Calculated properties

GGA-PBEsol gives scandium aluminate in R3c a cell volume V (hexagonal axes, Z = 6) of 292.1 Å³.
r²SCAN predicts that vacancy-ordered double perovskite rubidium hexabromotellurate has a conventional cell volume (36 atoms) of 1286 Å³.
GGA-PBEsol gives MgAgF4 in P2_1/c a unit cell volume of 150.5 Å³ and a number of atoms in the cell of 12.
vdW-DF-cx gives Mn2PI in P-6m2 (remark: not the ground state) a volume of the unit cell (4 atoms) of 73.62 Å³ and a volume per atom of 18.40 Å³.
BEEF-vdW predicts that Fe3N2 in I4/mmm (remark: not the ground state) has a unit-cell volume of 95.72 Å³, a number of atoms in the cell of 10 and a volume per atom of 9.572 Å³.
PBE+D3(BJ) gives 2H-SnS2 in P-3m1 a unit cell volume (3 atoms) of 67.54 Å³.
r²SCAN gives LiCePa2Se4 in P2/m a volume of the conventional unit cell of 198.2 Å³ and a number of atoms in the cell of 8.
rVV10 predicts that C10H6Br2CuI4N2 in P-1 has a unit cell volume of 438.0 Å³ and a number of atoms in the cell of 25.
GGA-PBEsol predicts that Hf2SiGe in P4/mmm has a cell volume V of 76.29 Å³ and a number of formula units Z of 1.
r²SCAN+rVV10 predicts that GeSbTe3 in R3m has a cell volume (hexagonal axes) of 451.7 Å³, a number of formula units Z of 3 and a volume per atom of 30.12 Å³.
r²SCAN+rVV10 predicts that Ti3V3Mo2WCo3 in Imm2 has a unit cell volume of 322.1 Å³, a number of atoms in the cell of 24 and a volume per atom of 13.42 Å³.
DFT-LDA gives LaOsH6 in R-3m (remark: doubtful) a volume of the unit cell (hexagonal axes) of 205.4 Å³, a number of atoms in the cell of 24 and a volume per atom of 8.559 Å³.
r²SCAN gives Ti5Nb2N7 in C2/m a cell volume V (28 atoms) of 276.1 Å³ and a volume per atom of 9.862 Å³.
r²SCAN+U gives zinc metavanadate in P-3 a unit cell volume of 92.16 Å³ and a number of atoms in the cell of 9.
DFT-LDA gives Sr2CAs2ClBr in Cm a unit cell volume of 382.7 Å³ and a number of atoms in the cell of 14.
DFT-LDA predicts that V2WMoSi8 in Cmm2 has a cell volume (24 atoms) of 306.2 Å³.
r²SCAN predicts that NaYSn in P6_3/mmc has a unit-cell volume (6 atoms) of 161.1 Å³ and a volume per atom of 26.85 Å³.
r²SCAN predicts that HfZrSe4 in R-3m has a unit-cell volume (hexagonal axes) of 402.0 Å³ and a number of formula units Z of 3.
r²SCAN predicts that MgHg3SeSTe2 in Cm (remark: doubtful: two programs disagree under PBEsol) has a unit cell volume of 489.0 Å³ and a number of atoms in the cell of 16.
HSE predicts that Ag2HgSiSSe3 in Cm has a cell volume V of 401.1 Å³ and a number of formula units Z of 2.
r²SCAN predicts that KNbO3 in R-3 has a volume of the conventional unit cell (hexagonal axes, 30 atoms) of 456.0 Å³.
GGA-PBE gives Cr3Ga in Pm-3n a volume of the unit cell of 96.78 Å³, a number of formula units Z of 2 and a volume per atom of 12.10 Å³.
r²SCAN gives cubic LaAlO3 in Pm-3m a unit cell volume (Z = 1) of 54.30 Å³.
r²SCAN predicts that Sn2STe in P4/mmm has a unit-cell volume of 115.0 Å³, a number of formula units Z of 1 and a volume per atom of 28.76 Å³.